{"compound": "LaCuSi", "space_group": "P6₃/mmc", "method": "r2SCAN meta-GGA", "ρ [g cm⁻³]": 5.93, "signed distance to the hull of all other phases (positive above) [meV atom⁻¹]": -41, "crystal binding energy relative to isolated atoms [eV atom⁻¹]": 4.83, "density of states at the Fermi level [per eV per atom]": 0.29}
{"compound": "B1 silicon carbide", "method": "DFT (PBEsol)", "ρ [g cm⁻³]": 4.060, "average nearest-neighbor distance [Å]": 2.016, "a [Å]": 4.033, "minimum distance from Si to any other atom [Å]": 2.016, "experiment": "SiC (hexagonal, P63mc): density 3.16 g/cm³"}
{"compound": "NiZr3SbTe5", "space_group": "P-1", "method": "r2SCAN meta-GGA", "ρ [g cm⁻³]": 6.01, "crystal binding energy relative to isolated atoms [eV atom⁻¹]": 4.43, "density of states at the Fermi level [per eV per atom]": 0.308}
{"compound": "CaInBr3", "space_group": "Cmcm", "method": "r2SCAN meta-GGA", "ρ [g cm⁻³]": 3.99, "signed distance to the hull of all other phases (positive above) [meV atom⁻¹]": -7, "crystal binding energy relative to isolated atoms [eV atom⁻¹]": 3.39}
{"compound": "CaBiO₂Br", "space_group": "I4mm", "method": "optB86b-vdW", "ρ [g cm⁻³]": 6.15, "signed distance to the hull of all other phases (positive above) [meV atom⁻¹]": -39}
{"compound": "Sr2MgSi", "space_group": "P4/nmm", "method": "r2SCAN meta-GGA", "ρ [g cm⁻³]": 2.83, "signed distance to the hull of all other phases (positive above) [meV atom⁻¹]": 45, "crystal binding energy relative to isolated atoms [eV atom⁻¹]": 2.83, "density of states at the Fermi level [per eV per atom]": 0.44}
{"compound": "LaNi₄Al", "space_group": "Cmmm", "method": "r2SCAN meta-GGA", "ρ [g cm⁻³]": 7.57, "signed distance to the hull of all other phases (positive above) [meV atom⁻¹]": -17, "crystal binding energy relative to isolated atoms [eV atom⁻¹]": 4.77, "density of states at the Fermi level [per eV per atom]": 0.37}
{"compound": "Na3BS3", "space_group": "C2/c", "method": "DFT (PBE)", "ρ [g cm⁻³]": 1.95, "signed distance to the hull of all other phases (positive above) [meV atom⁻¹]": -51, "crystal binding energy relative to isolated atoms [eV atom⁻¹]": 3.63}
{"compound": "PdAl", "space_group": "P213", "method": "r2SCAN+rVV10", "ρ [g cm⁻³]": 7.77, "signed distance to the hull of all other phases (positive above) [meV atom⁻¹]": -95, "crystal binding energy relative to isolated atoms [eV atom⁻¹]": 5.01, "density of states at the Fermi level [per eV per atom]": 0.26, "experiment": "PdAl (rhombohedral, R-3): density 7.75 g/cm³ (298 K, X-ray density, X-ray diffraction)"}
{"compound": "V2Fe4AlSi", "space_group": "R-3m", "system": "no spin", "method": "r2SCAN meta-GGA", "ρ [g cm⁻³]": 7.16, "crystal binding energy relative to isolated atoms [eV atom⁻¹]": 4.81, "density of states at the Fermi level [per eV per atom]": 1.107}
{"compound": "Rb₂BaO₂", "space_group": "P3̄m1", "method": "r2SCAN+rVV10", "ρ [g cm⁻³]": 4.67, "signed distance to the hull of all other phases (positive above) [meV atom⁻¹]": 48, "crystal binding energy relative to isolated atoms [eV atom⁻¹]": 3.68}
{"compound": "skutterudite cobalt triphosphide", "method": "r2SCAN meta-GGA", "ρ [g cm⁻³]": 4.44, "crystal binding energy relative to isolated atoms [eV atom⁻¹]": 4.23, "density of states at the Fermi level [per eV per atom]": 0.015, "experiment": "density 4.41 g/cm³ (skutterudite, 298 K, X-ray density)"}
{"compound": "orthorhombic CaHfO3", "space_group": "Pnma", "method": "r2SCAN meta-GGA", "ρ [g cm⁻³]": 6.97, "signed distance to the hull of all other phases (positive above) [meV atom⁻¹]": -38, "crystal binding energy relative to isolated atoms [eV atom⁻¹]": 7.05}
{"compound": "ZrPdAuZn", "space_group": "F4̄3m", "method": "DFT (PBE)", "ρ [g cm⁻³]": 10.95, "signed distance to the hull of all other phases (positive above) [meV atom⁻¹]": 27, "crystal binding energy relative to isolated atoms [eV atom⁻¹]": 4.07, "density of states at the Fermi level [per eV per atom]": 0.64}
{"compound": "MgNiO₃", "space_group": "P6₃22", "method": "r2SCAN+U", "ρ [g cm⁻³]": 4.40}
{"compound": "PbBrF", "space_group": "P4/nmm", "method": "DFT (PBE)", "ρ [g cm⁻³]": 6.90, "signed distance to the hull of all other phases (positive above) [meV atom⁻¹]": -6, "crystal binding energy relative to isolated atoms [eV atom⁻¹]": 3.49}
{"compound": "Cs₂RbYF₆", "space_group": "P2₁/c", "method": "r2SCAN meta-GGA", "ρ [g cm⁻³]": 4.12, "signed distance to the hull of all other phases (positive above) [meV atom⁻¹]": -14, "crystal binding energy relative to isolated atoms [eV atom⁻¹]": 4.73}
{"compound": "(C₂H₄O)(Br₂)", "space_group": "P1̄", "method": "r2SCAN+D4", "ρ [g cm⁻³]": 2.50, "signed distance to the hull of all other phases (positive above) [meV atom⁻¹]": 238}
{"compound": "MnVS₂", "space_group": "R3̄m", "method": "r2SCAN meta-GGA", "ρ [g cm⁻³]": 4.23, "signed distance to the hull of all other phases (positive above) [meV atom⁻¹]": 74, "crystal binding energy relative to isolated atoms [eV atom⁻¹]": 4.60}
{"compound": "Cs₂FeF₄", "space_group": "I4/mmm", "method": "r2SCAN+U", "ρ [g cm⁻³]": 4.85, "signed distance to the hull of all other phases (positive above) [meV atom⁻¹]": -39}
{"compound": "P₄S₃Br₂", "space_group": "C2", "method": "r2SCAN+D4", "ρ [g cm⁻³]": 2.41, "signed distance to the hull of all other phases (positive above) [meV atom⁻¹]": 14}
{"compound": "BaSrNH", "space_group": "R3m", "method": "r2SCAN+rVV10", "ρ [g cm⁻³]": 4.65, "signed distance to the hull of all other phases (positive above) [meV atom⁻¹]": 55, "crystal binding energy relative to isolated atoms [eV atom⁻¹]": 3.54}
{"compound": "selenium dibromide (SeBr₂)", "space_group": "Pnn2", "method": "r2SCAN+D4", "ρ [g cm⁻³]": 4.23, "signed distance to the hull of all other phases (positive above) [meV atom⁻¹]": 90}
{"compound": "ScCu₄Be", "space_group": "R3m", "method": "r2SCAN meta-GGA", "ρ [g cm⁻³]": 6.84, "crystal binding energy relative to isolated atoms [eV atom⁻¹]": 4.11, "density of states at the Fermi level [per eV per atom]": 0.40}
{"compound": "LiPtCu", "space_group": "Cmmm", "method": "DFT (PBE)", "ρ [g cm⁻³]": 11.12, "signed distance to the hull of all other phases (positive above) [meV atom⁻¹]": 67, "crystal binding energy relative to isolated atoms [eV atom⁻¹]": 3.90, "density of states at the Fermi level [per eV per atom]": 0.38}
{"compound": "AuBrF", "space_group": "Ibam", "method": "rev-vdW-DF2", "ρ [g cm⁻³]": 7.35, "signed distance to the hull of all other phases (positive above) [meV atom⁻¹]": 22}
{"compound": "EuTaCN", "space_group": "R3m", "method": "r2SCAN meta-GGA", "ρ [g cm⁻³]": 11.27, "crystal binding energy relative to isolated atoms [eV atom⁻¹]": 6.50, "density of states at the Fermi level [per eV per atom]": 0.44}
{"compound": "Pd3Zn4", "space_group": "Immm", "method": "r2SCAN+rVV10", "ρ [g cm⁻³]": 10.04, "signed distance to the hull of all other phases (positive above) [meV atom⁻¹]": 15, "crystal binding energy relative to isolated atoms [eV atom⁻¹]": 3.39, "density of states at the Fermi level [per eV per atom]": 0.23}
{"compound": "AgBiSCl₂", "space_group": "Cmcm", "method": "r2SCAN+rVV10", "ρ [g cm⁻³]": 5.89, "signed distance to the hull of all other phases (positive above) [meV atom⁻¹]": -25, "crystal binding energy relative to isolated atoms [eV atom⁻¹]": 3.09}
{"compound": "V4Os2BeSi", "space_group": "Pm", "method": "r2SCAN meta-GGA", "ρ [g cm⁻³]": 10.31, "signed distance to the hull of all other phases (positive above) [meV atom⁻¹]": 33, "crystal binding energy relative to isolated atoms [eV atom⁻¹]": 5.88, "density of states at the Fermi level [per eV per atom]": 0.52}
{"compound": "CdPdF4", "space_group": "I4/mcm", "method": "r2SCAN meta-GGA", "ρ [g cm⁻³]": 6.24, "signed distance to the hull of all other phases (positive above) [meV atom⁻¹]": 24, "crystal binding energy relative to isolated atoms [eV atom⁻¹]": 3.38}
{"compound": "LiTaNb", "space_group": "Cmme", "method": "r2SCAN meta-GGA", "ρ [g cm⁻³]": 8.39, "signed distance to the hull of all other phases (positive above) [meV atom⁻¹]": 45, "crystal binding energy relative to isolated atoms [eV atom⁻¹]": 5.28, "density of states at the Fermi level [per eV per atom]": 0.99}